Calculated properties

| crystal | symmetry | case | method | remark | result |
|---|---|---|---|---|---|
| Cu2Mg7O9 | P-1, no. 2 | - | r²SCAN and HSE06 | - | frequency of the highest polar LO mode 722 cm⁻¹ |
| Ag15Mg4Sn | P4/mmm, no. 123 | - | r²SCAN | - | wavelength of the reflectance dip 480 nm; reflectance at the dip 58 % |
| Cu2O6OsZn | C2/c, no. 15 | - | r²SCAN+U | - | energy above hull (E_hull) 81 meV per atom; density 7.06 g/cm^3; formation energy with SOC -1.064 eV per atom |
| Ag2CsI4Rb | I222, no. 23 | - | r²SCAN+rVV10 | - | calculated E_g^dir (with SOC) 2.80 eV |
| Cu2HgGeTe3S | Cm | - | HSE | - | calculated band gap 0.4 eV |
| MoPdTiZr | F-43m, no. 216 | - | r²SCAN | - | mean Zr Bader volume 13.7 Å³; mean Ti Bader volume 10.8 Å³; mean Mo Bader volume 21.7 Å³; mean Pd Bader volume 21.3 Å³ |
| Al2C3Ti5 MAX phase | - | Cu at infinite dilution | r²SCAN | it replaces Al | enthalpy of dissolution per solute atom at saturation 1.04 eV; volume change -1.9 Å³ per solute atom |
| WRhPtNi | I-4m2 | - | r²SCAN | - | V/N 14 Å^3/atom |
| MoSSe/platinum diselenide bilayer | - | - | r²SCAN+rVV10 with HSE06 band edges | this method failed a lab check: barrier for holes | valence band step from MoSSe to PtSe2 -0.212 eV |
| C2LaTh | R-3m, no. 166 | (11-23)-oriented surface | r²SCAN+rVV10 | - | surface energy σ 0.7 J/m^2 |
| La3OSn | Imm2, no. 44 | - | r²SCAN+rVV10 | - | net spin magnetic moment including spin–orbit interaction 0.29 μB per formula unit |
| CuHfPdRh | Pmmm, no. 47 | - | GGA-PBEsol | - | room-temperature resistivity 17 μΩ·cm |
| AlHf4Pd | I422, no. 97 | - | r²SCAN | - | elastic stiffness constant C33 160.6 GPa; elastic stiffness constant C44 36.85 GPa; Poisson's ratio (Hill) 0.412; longitudinal sound velocity v_l (polycrystalline) 3.673 km/s; v_t (polycrystal) 1.418 km/s; elastic Debye temperature θ_D 177.0 K |
| ordered ferroelectric HfO4Zr | - | Ta hopping between interstitial positions, 5+ charge state | HSE | The r2SCAN search in the smaller supercell gave a path whose top lies 0.3 eV above this path's highest saddle in that same cell; r2SCAN's barrier changed by -0.65 eV from the smaller supercell to the larger, so it may not be converged in the cell's size | energy barrier for migration along [1 0 -1] 2.62 eV |
| Ba4SrTe5 | R-3m | at 600 K | r²SCAN+rVV10 | - | a-axis lattice thermal conductivity 2.8 W m-1 K-1; phonon thermal conductivity along b 2.8 W m-1 K-1; lattice thermal conductivity κ_l in the c direction 2.7 W m-1 K-1 |
| TiNi5Al4 | P4/mmm | - | r²SCAN | - | molecular-field ordering temperature 249 K; Weiss temperature θ_W 249 K; width of the magnon spectrum 269 meV |